1. Ga1 Hf2 Ir1 (P21/m, no. 11): DFT-r2SCAN E_form -0.82 eV per atom
2. C18H12Br2 (P21/c, no. 14): r2SCAN+rVV10 E_form 0.03 eV per atom
3. Pt (Fm-3m): DFT-r2SCAN E_form 0.00 eV per atom
4. Ca1 Mg1 S2 (Cmcm, no. 63): DFT-r2SCAN E_form -1.97 eV per atom
5. Fe5 Pd1 Rh4 (P4/mmm, no. 123): DFT-r2SCAN E_form -0.19 eV per atom
6. O7 Sn11 Ti3 (P1, no. 1): DFT-r2SCAN E_form -1.49 eV per atom
7. Mn2FeAl3 (P4/mmm): DFT-r2SCAN E_form -0.28 eV per atom
8. zincblende indium monoarsenide: DFT-r2SCAN E_form -0.39 eV per atom; vs experiment: formation enthalpy -58.6 kJ/mol (298 K)
9. Ga1 Ge1 Mn6 (P-6m2, no. 187): DFT-r2SCAN E_form -0.13 eV per atom
10. Ag2PuCl6 (Pnnm): r2SCAN+U E_form -1.42 eV per atom
11. Ag2Cu (P4/mmm): MACE-MPA-0 (machine-learned potential) E_form 0.07 eV per atom
12. Ag2 Ba1 S2 Se2 Sn1 (C2, no. 5): DFT-PBEsol E_form -0.75 eV per atom
13. Au1 Co1 O2 (R-3m, no. 166): DFT-r2SCAN E_form -0.93 eV per atom
14. Cu1 Ge4 La2 Zn3 (P-4m2, no. 115): DFT-r2SCAN E_form -0.53 eV per atom
15. Sr2MgWO6 (P21/c): r2SCAN+rVV10 E_form -3.08 eV per atom
16. α-tungsten diphosphide: DFT-PBEsol E_form -0.47 eV per atom